Computed values

PET-OMat-S (machine-learned potential) gives LiSbTe2 (space group Imma) a volume of the conventional unit cell (Z = 8) of 913.7 Å³ and a volume per atom of 28.55 Å³.
r2SCAN+rVV10 predicts that Si2BiO3 (space group Cmcm) has a unit cell volume of 438.8 Å³ and a number of atoms in the cell of 24.
DFT-HSE06 predicts that RbLaSeTe (space group R3m) has a cell volume (hexagonal axes) of 450.6 Å³ and a number of atoms in the cell of 12.
r2SCAN+rVV10 gives Ti3Te7 (space group P21/m) a conventional cell volume (20 atoms) of 580.6 Å³ and a volume per atom of 29.03 Å³.
r2SCAN+U gives AcMo3(BO3)4 (space group R32) a cell volume (hexagonal axes, Z = 3) of 690.0 Å³.
DFT (LDA) gives SnGeSb2Se2Te3 (space group Cm) a conventional cell volume (Z = 2) of 521.6 Å³.
DFT-PBEsol gives NbMo3 (space group Fm-3m) a cell volume (Z = 4) of 252.7 Å³.
HISS+SOC gives Na2HfWO6 (space group R-3) a volume of the conventional unit cell (hexagonal axes) of 355.3 Å³, a number of formula units Z of 3 and a volume per atom of 11.84 Å³.
r2SCAN+D3(BJ) predicts that Ga2AlNP2 (space group I-4m2) has a unit cell volume of 201.9 Å³ and a number of atoms in the cell of 12.
AM05 predicts that cubic Laves phase LaRu2 has a unit-cell volume of 437.0 Å³, a number of atoms in the cell of 24 and a volume per atom of 18.21 Å³.
revPBE gives BaTaS3 (space group P63/mmc) a conventional cell volume of 245.9 Å³ and a number of formula units Z of 2.
DFT-PBEsol predicts that CoCu2Al4 (space group C2/m) has a cell volume (14 atoms) of 185.3 Å³.
PET-OMAD-S (machine-learned potential) predicts that Ba2TlVO6 (space group R-3) has a cell volume V (hexagonal axes, 30 atoms) of 414.3 Å³ and a volume per atom of 13.81 Å³.
DFT-PBEsol gives BaCdF2Cl2 (space group R-3m) a unit-cell volume (hexagonal axes) of 429.1 Å³ and a number of formula units Z of 3.
PET-MAD-S 1.6 (machine-learned potential) predicts that AlTaC2 (space group R-3m) has a unit-cell volume (hexagonal axes) of 125.2 Å³ and a number of formula units Z of 3.
vdW-DF-cx predicts that Mg3Ir2RhSn3 (space group P-62m) has a cell volume (9 atoms) of 162.6 Å³.
vdW-DF-cx predicts that Cs2TeI6 (space group Fm-3m) has a unit cell volume (36 atoms) of 1570 Å³.
PET-OMat-S (machine-learned potential) gives Hf2MoMnAl2 (space group Amm2) a volume of the conventional unit cell (Z = 4) of 400.4 Å³ and a volume per atom of 16.68 Å³.
PET-OMAD-S (machine-learned potential) gives InCuSb2 (space group Cmmm) a conventional cell volume (8 atoms) of 192.9 Å³.
PET-MAD-S 1.6+D3(BJ) (machine-learned potential) gives Zn2SnGeAs4 (space group C2) a volume of the conventional unit cell of 376.3 Å³ and a number of atoms in the cell of 16.
r2SCAN+rVV10 predicts that C6H10GdN3O11P2 (space group C2/c) has a volume of the unit cell (132 atoms) of 1371 Å³.
SevenNet-l3i5 (machine-learned potential) predicts that Mo2C (space group P-31m) has a conventional cell volume of 113.4 Å³ and a number of atoms in the cell of 9.
r2SCAN+D3(BJ)-ATM predicts that Sr3CaS3O (space group Amm2) has a cell volume (Z = 2) of 385.6 Å³.
PET-MAD-S 1.6 (machine-learned potential) predicts that Ba4SiI4 (space group C2/m) has a cell volume V (18 atoms) of 871.5 Å³ and a volume per atom of 48.42 Å³.